DFT results

Gd4SnPTe2 [P2/m]
functional: SevenNet-0 (machine-learned potential)
remark: without LO-TO splitting
maximum zone-center phonon frequency (no LO-TO splitting): 269 cm⁻¹

AgNi2AlO4 [I-42m], ε_biax = +1.2% in the (110) plane
functional: r2SCAN
remark: doubtful: the cells may differ in a second way, such as a distortion that only some of them made, so their differences needn't come from the stated change; without LO-TO splitting
maximum zone-center phonon frequency (no LO-TO splitting): 737 cm⁻¹

TiTa4 [R-3m], -2.4% biaxial strain in the (0001) plane
functional: r2SCAN
remark: without LO-TO splitting
maximum zone-center phonon frequency (no LO-TO splitting): 194 cm⁻¹

KBiF4 [P4/mmm]
functional: r2SCAN
remark: without LO-TO splitting
maximum zone-center phonon frequency (no LO-TO splitting): 374 cm⁻¹

CsIrS2 [R3m]
functional: PET-OMat-S (machine-learned potential)
remark: without LO-TO splitting
maximum zone-center phonon frequency (no LO-TO splitting): 323 cm⁻¹

HgZn3S3Se [R3m]
functional: HSE06
remark: without LO-TO splitting
maximum zone-center phonon frequency (no LO-TO splitting): 333 cm⁻¹

Ba2CrSnO6 [I4/mmm]
functional: r2SCAN+U
remark: without LO-TO splitting
maximum zone-center phonon frequency (no LO-TO splitting): 738 cm⁻¹

Ga2TiO5 [Pnma]
functional: r2SCAN
remark: without LO-TO splitting
maximum zone-center phonon frequency (no LO-TO splitting): 803 cm⁻¹